Simulation summary

cubic YScFe₄ (F4̄3m, No. 216) by DFT (r2SCAN) -> reflection dip wavelength λ_dip 410 nm, reflectance R(λ_dip) 47 %
orthorhombic Sr₂RhCuAl₄ (Amm2, No. 38) by DFT (r2SCAN) -> reflection dip wavelength λ_dip 520 nm, reflectance R(λ_dip) 38 %